Within HSEsol, a (110)-oriented surface of Zr4WZn3 [P4/mmm, #123] (11.8 Å thick layer) is found to have a work function of 4.31 eV.
Within r²SCAN, a (10-10)-oriented surface of ErCuIn [P-62m, #189] (terminated by half a layer of ErCuIn over In) is found to have a work function of 3.99 eV.
Within r²SCAN, a (110)-oriented surface of Ti5Si4 [P41212, #92] (terminated by Ti5Si4 over 2 Si) is found to have a work function of 4.59 eV.
Within HISS, a (11-20)-oriented surface of CoNi3Cu2 [P3m1, #156] (3.7 Å thick layer) is found to have a work function of 4.25 eV.
Within r²SCAN, the (001) surface of Zr4NiP [P4/mcc] (ending in 4 Zr over NiP) is found to have a work function of 3.88 eV.
A (001)-oriented surface of Y5Co5Ga [Cmcm, #63] (terminated by YCo over YCo and Y) was studied in r²SCAN, where its work function equals 3.15 eV.
Within HSE, the (110) surface of Sc5AuAl4 [P4/mmm] (7.1 Å film) is found to have a work function of 4.00 eV.
The (100) surface of Rh8Cu [I4/mmm] (8.0 Å film) was studied in HSE, where its work function equals 4.21 eV.
Within r2SCAN+rVV10, a (10-10)-oriented surface of RuIr [P-3m1, #164] (7.0 Å thick layer) is found to have a work function of 5.22 eV.
A (101)-oriented surface of Pd5AlSb [Pnma, #62] was studied in r²SCAN, where its work function equals 4.55 eV.
Within r2SCAN+rVV10, a (110)-oriented surface of stannite Cu2HgSiTe4 (terminated by HgSiTe2 over Te) is found to have a work function of 4.95 eV.
Within r²SCAN, a (201)-oriented surface of SrPtSn [Pnma, #62] is found to have a work function of 3.23 eV.